When YSc4AlN6 (space group P-3m1) is calculated with PET-OMAD-S (machine-learned potential), the mean atomic volume is 11 A^3/atom.
When Y3ScPt4Ag4 (space group Cm) (+1.2% [100] uniaxial strain) is calculated with r²SCAN, the distance from Y to its farthest first-shell neighbor is 3.266 Å and the average lateral strain is -0.500 %.
We ran r2SCAN shifted to the HSE06 gap on CaIrVO6 (space group C2/c) and found that its refractive index in the long-wavelength limit is 2.56, its optical permittivity ε_opt is 6.57, its real refractive index (589 nm) is 3.48, its long-wavelength birefringence is 0.570, its birefringence (λ = 589 nm) is 1.422 and its lowest photon energy with direct absorption coefficient α_dir ≥ 1 μm⁻¹ is 2.07 eV.
When the AgBi2S3Cl (010) surface (space group P2_1/m) (t_film = 4.0 Å) is calculated with GGA-PBEsol, the calculated smallest direct gap is 1.524 eV.